Calculated properties

Crystal & Theory & Remark & Result \\
\hline
P63/mmc PtSn(10-11) on Fm-3m CoO(100) & r2SCAN+rVV10 & this method failed a lab check: work of separation & work of separation 1.42 J/m² \\
P-3m1 SiTe2(0001) on F-43m AlAs(110) & r2SCAN+rVV10 & this method failed a lab check: work of separation & work of separation 0.334 J/m² \\
Cd(0001)/MgSiN$_2$(100) (β-NaFeO2 type) & r2SCAN+rVV10 & this method failed its lab check & work of separation 1.16 J/m²; work of adhesion (at most twice the metal's surface energy) 0.92 J/m²; contact angle 0 degrees \\
P$\bar{3}$m1 BaMg$_2$Sb$_2$(0001)/Pnnm OsAs$_2$(010) interface & r2SCAN+rVV10 & - & work of separation 0.78 J/m²; shortest distance across 2.53 Å; interface dipole -1.13 eV \\
Fm$\bar{3}$m ZrN(100)/Fm$\bar{3}$m LaTe(100) interface & r2SCAN+rVV10 & - & work of separation 1.23 J/m²; shortest distance across 2.77 Å; contact potential -0.702 eV \\
Fd$\bar{3}$m ZrMo$_2$(111)/Fd$\bar{3}$m NdPt$_2$(111) interface & r2SCAN+rVV10 & - & work of separation 4.77 J/m²; shortest distance across 2.72 Å; contact potential -1.01 eV \\
P6$_3$mc MgTe(11$\bar{2}$0)/Fm$\bar{3}$m CaO(100) interface & r2SCAN+rVV10 & - & work of separation 0.523 J/m²; shortest distance across 2.05 Å; interface dipole 2.98 eV \\
F-43m ZnS(100) on I-42m Cu2ZnGeS4(001) & r2SCAN+rVV10 & - & work of separation 1.45 J/m²; shortest distance across 2.25 Å; interface dipole 0.736 eV \\